Computed values

Within DFT-PBEsol, Mo substituting for Nb in TiNbSn4 in #140 (1 of 4 replaced) is found to have a density of states within about 0.4 eV of the Fermi level of 0.648 states/eV per atom.

TaNiPt in C2/m (at 1.5 GPa) was studied in BLYP (remark: doubtful: the average over energy may be far from the value at the Fermi level itself, and can even change the other way), where its density of states within about 0.4 eV of the Fermi level equals 0.491 states/eV per atom.

AuLi2 in #62 was studied in DFT-r2SCAN, where its density of states within about 0.4 eV of the Fermi level equals 0.297 states/eV per atom and its energy relative to the Immm structure equals 2.16 meV/atom.

CrWSi4 in #22 was studied in DFT (LDA), where its density of states within about 0.4 eV of the Fermi level equals 0.319 states/eV per atom.

CoNi3Si4 in #26 was studied in DFT (LDA), where its density of states within about 0.4 eV of the Fermi level equals 0.286 states/eV per atom.

Fe3GaSi2 in #123 was studied in DFT (LDA), where its density of states within about 0.4 eV of the Fermi level equals 0.646 states/eV per atom.

Within DFT-r2SCAN, GeAs2S2Te2 in #25 is found to have a density of states within about 0.4 eV of the Fermi level of 0.269 states/eV per atom.

Hf6MnInBi in #174 was studied in revTPSS, where its density of states within about 0.4 eV of the Fermi level equals 0.946 states/eV per atom.

La substituting for Nb in Nb4O5 in #137 (1 of 16 replaced) was studied in DFT-r2SCAN, where its density of states within about 0.4 eV of the Fermi level equals 0.287 states/eV per atom.

A neutral vacancy on the Ti sublattice in TiAu4Zn3 in #123 (32 atoms per supercell) was studied in DFT-HSE06, where its density of states within about 0.4 eV of the Fermi level equals 0.382 states/eV per atom.

Within DFT-HSE06, Ti substituting for Ta (site 1 of 2) in Ta4Nb3C7 in #166 (dopant: Ti, 8.33%) is found to have a density of states within about 0.4 eV of the Fermi level of 0.269 states/eV per atom.

MnSnSe4 in P-1 was studied in BEEF-vdW, where its density of states within about 0.4 eV of the Fermi level equals 0.368 states/eV per atom, its spin polarisation near the Fermi level equals 11.02 % and its largest spin moment on one atom equals 3.121 μB.

Within DFT-r2SCAN, C substituting for P (next to 2 Co, 1 Fe and 1 P) in FeCoP4 in #10 (1 of 16 replaced) is found to have a density of states within about 0.4 eV of the Fermi level of 0.203 states/eV per atom, a spin polarisation near the Fermi level of 21.48 %, a net spin moment of the cell of 2.779 μB and a largest spin moment on one atom of 0.522 μB.

Within vdW-DF-C09, a neutral Sn-on-Ir antisite in Sr3Ir4Sn4 in #121 (33 atoms per supercell) is found to have a density of states within about 0.4 eV of the Fermi level of 0.348 states/eV per atom.

CrSb2 (chromium diantimonide) in #34 was studied in r2SCAN+rVV10, where its density of states within about 0.4 eV of the Fermi level equals 0.285 states/eV per atom and its largest spin moment on one atom equals 2.968 μB. When CrSb2 (marcasite/loellingite type, Pnnm) is measured, the ordered moment is 1.94 μB (for Cr, 4 K, neutron diffraction).

Within DFT-HSE06, Ba4MgZn3Al2 in Cm is found to have a density of states within about 0.4 eV of the Fermi level of 0.571 states/eV per atom, a highest zone-centre vibration of the computed cell of 276.4 cm⁻¹ and an energy of mixing from Ba2Zn2Al and Ba2Mg2Al in the Immm structure of 4.523 meV/atom.

Within BEEF-vdW, Ti4Ge2SnPb in #10 is found to have a density of states within about 0.4 eV of the Fermi level of 0.700 states/eV per atom.

Within DFT (LDA), MnIrO4 in #4 (using the MnCoO4 cell parameters) is found to have a density of states within about 0.4 eV of the Fermi level of 0.471 states/eV per atom, a spin polarisation near the Fermi level of 28.13 % and a largest spin moment on one atom of 2.468 μB.

As substituting for P in Y2PTe in #166 (dopant: As, 7.69%) was studied in r2SCAN+SOC, where its density of states within about 0.4 eV of the Fermi level equals 0.347 states/eV per atom.

Cu substituting for Ni in NiP2 (nickel diphosphide) in #58 (1 of 8 replaced) was studied in DFT-PBEsol, where its density of states within about 0.4 eV of the Fermi level equals 0.294 states/eV per atom.

TaTi in #47 (superlattice, 1/1 stacking) was studied in vdW-DF-cx, where its density of states within about 0.4 eV of the Fermi level equals 1.312 states/eV per atom.

Within OFR2, SnZrS2Se2 in P-1 is found to have a density of states within about 0.4 eV of the Fermi level of 0.184 states/eV per atom.

Within BEEF-vdW, Ag15In4Sn in #123 is found to have a density of states within about 0.4 eV of the Fermi level of 0.303 states/eV per atom.

Within MS1, a neutral vacancy on the Co sublattice (4-fold site) in Ti4Co7Ge6 in #229 (34 atoms per supercell) (remark: doubtful: the average over energy may be far from the value at the Fermi level itself, and can even change the other way) is found to have a density of states within about 0.4 eV of the Fermi level of 0.621 states/eV per atom.